Within r2SCAN, ZnCr2Se2S2 (space group F-43m, cubic) is found to have an electron density-of-states effective mass of 1.5 m0, a 300 K effective density of conduction-band states N_C of 4.7e+19 per cm³, a ΔE to next CB (same spin) of 0.00 eV, a hole effective mass m_h* of 1.7 m0, a m*_DOS,h of 3.5 m0 and an effective valence band density of states (300 K) of 1.6e+20 per cm³.
CaAg6Ga2 (space group P4/mmm, tetragonal) was studied in r2SCAN, where its electronic density of states at the Fermi level N(E_F) equals 0.33 per eV per atom.
BaLaCu2Ge2 (space group P-3m1, trigonal) was studied in r2SCAN, where its unscreened plasma frequency equals 3.24 eV, its root-mean-square Fermi velocity equals 4.93 ×10⁵ m/s, its ρ_0λ product equals 25.3 ×10⁻¹⁶ Ω m², its plasma frequency along the direction where it is lowest equals 1.00 eV, its ħω_p (max) equals 3.90 eV and its best-axis ρλ equals 17.7 ×10⁻¹⁶ Ω m².
Ag2GeSiSe4 (space group Pmn21, orthorhombic) was studied in r2SCAN+rVV10, where its hole eff. mass (a direction) equals 0.25 m0, its b-axis hole effective mass equals 0.64 m0 and its hole effective mass along the c axis equals 3.2 m0.